Compound  Space group  Theory  Result
Sr2LaCu3O7  Pmmm  r2SCAN  field gradient Vzz (Sr) -4.66 ×10²¹ V/m²; field gradient's asymmetry (Sr) 0.79; quadrupole coupling size (Sr) 34.3 MHz; highest NQR line (Sr) 5.43 MHz; field gradient Vzz (La) -16.9 ×10²¹ V/m²; field gradient's asymmetry (La) 0.08
Rb2AgSrI5  #36  r2SCAN+rVV10  volume 41.0 Å³ per atom
RbAgH2Cl4  I222  r2SCAN+rVV10  field gradient Vzz (H) 0.53 ×10²¹ V/m²; field gradient's asymmetry (H) 0.00; quadrupole coupling size (H) 0.037 MHz; highest NQR line (H) 0.028 MHz; field gradient Vzz (Cl) 11.5 ×10²¹ V/m²; field gradient's asymmetry (Cl) 0.59
Na2SiO3  Cmc21  r2SCAN  electron mass (along b) 0.47 m_e; electron mass (along c) 0.49 m_e; electron mass (along a) 0.49 m_e